DFT results

When orthorhombic HgAg$_2$SiSe$_4$ (#31) (constrained to the Ag$_2$HgSiS$_4$ lattice) is calculated with MACE-MPA-0 (machine-learned potential) (remark: without LO-TO splitting), the highest zone-center phonon frequency is 437 cm⁻¹. When orthorhombic K2 Te2 Zn1 (Ibam) is calculated with vdW-DF2 (remark: without LO-TO splitting), the highest zone-center phonon frequency is 146 cm⁻¹. We ran r²SCAN+U on orthorhombic V$_2$Co$_3$O$_8$ (#36) (remark: without LO-TO splitting) and found that its highest zone-center phonon frequency is 879 cm⁻¹. We ran SevenNet-l3i5 (machine-learned potential) on tetragonal In$_2$CuAuSe$_4$ (#82) (remark: without LO-TO splitting) and found that its highest zone-center phonon frequency is 190 cm⁻¹. When tetragonal MoNbN (#129) (-2% biaxial strain parallel to (001)) is calculated with DFT (PBEsol) (remark: without LO-TO splitting), the highest zone-center phonon frequency is 573 cm⁻¹. We ran DFT (PBEsol) on triclinic Rb$_2$Sb$_2$OSe$_3$ (#1) (remark: without LO-TO splitting) and found that its highest zone-center phonon frequency is 567 cm⁻¹. When tetragonal CuAu$_2$Mo (#123) is calculated with r2SCAN meta-GGA (remark: without LO-TO splitting), the highest zone-center phonon frequency is 195 cm⁻¹. When orthorhombic AsOF (#33) is calculated with rVV10 (remark: doubtful: it relaxed to a cell whose proportions differ from the given one's by over 8%; without LO-TO splitting), the highest zone-center phonon frequency is 727 cm⁻¹. When hexagonal ScCaCsF$_6$ (#174) is calculated with PET-MAD-S 1.6 (machine-learned potential) (remark: without LO-TO splitting), the highest zone-center phonon frequency is 447 cm⁻¹. When rhombohedral ordered GaP$_{0.8}$Sb$_{0.2}$ (#160) (at p = 6 GPa) is calculated with SG4 (remark: without LO-TO splitting), the highest zone-center phonon frequency is 401 cm⁻¹. We ran DFT (PBEsol) on rhombohedral Na$_3$TeO$_3$F$_3$ (#146) (remark: without LO-TO splitting) and found that its highest zone-center phonon frequency is 761 cm⁻¹. We ran DFT (PBEsol) on Fr2Ni3Te4 (Fmmm) (remark: without LO-TO splitting) and found that its highest zone-center phonon frequency is 265 cm⁻¹. We ran DFT (PBEsol) on orthorhombic ZnHgCd$_2$Se$_3$S (#25) (-2.4% biaxial strain parallel to (001)) (remark: without LO-TO splitting) and found that its highest zone-center phonon frequency is 274 cm⁻¹. When Sr6MnN5 (P63/mcm) is calculated with r2SCAN meta-GGA (remark: without LO-TO splitting), the highest zone-center phonon frequency is 703 cm⁻¹. We ran rVV10 on ottemannite Sn$_2$S$_3$ (-0.5% biaxial strain parallel to (001)) (remark: without LO-TO splitting) and found that its highest zone-center phonon frequency is 294 cm⁻¹. When orthorhombic PtRhWV (#47) (strained +4.5% in shear between [100] and [001]) is calculated with HSEsol (remark: without LO-TO splitting), the highest zone-center phonon frequency is 268 cm⁻¹. We ran DFT (PBEsol) on orthorhombic Mg$_3$S$_2$Te (#71) (remark: without LO-TO splitting) and found that its highest zone-center phonon frequency is 310 cm⁻¹. When NaAlSiO4 (P213) is calculated with r2SCAN meta-GGA (remark: has imaginary modes; without LO-TO splitting), the highest zone-center phonon frequency is 1129 cm⁻¹. We ran GFN1-xTB (tight binding) on W3S8O (Cmmm) (at 4 GPa) (remark: without LO-TO splitting) and found that its highest zone-center phonon frequency is 652 cm⁻¹. We ran r2SCAN meta-GGA on tetragonal FeCu$_2$SiS$_4$ (#121) (remark: without LO-TO splitting) and found that its highest zone-center phonon frequency is 493 cm⁻¹. When Zr3Co2Cu (P4/mmm) is calculated with EAM (force field) (remark: without LO-TO splitting), the highest zone-center phonon frequency is 225 cm⁻¹. We ran DFT (PBEsol) on hexagonal AlTa$_4$C$_2$As (#187) (remark: without LO-TO splitting) and found that its highest zone-center phonon frequency is 667 cm⁻¹. We ran DFT (PBEsol) on Sc4Au3In (R-3m) (at 4.5 GPa) (remark: without LO-TO splitting) and found that its highest zone-center phonon frequency is 236 cm⁻¹. We ran r2SCAN meta-GGA on cubic PbCaF$_6$ (#225) (at p = 4 GPa) (remark: without LO-TO splitting) and found that its highest zone-center phonon frequency is 632 cm⁻¹.